CaMg3Si4O12 (No. 5) by r2SCAN => largest linear electro-optic coefficient 0.71 pm/V, (n³r)_max 3.27 pm/V, largest electro-optic n³r normalised to the permittivity along the field 0.43 pm/V
In2GaAlSb3As (P1) by PBEsol => ΔEf -0.13 eV per atom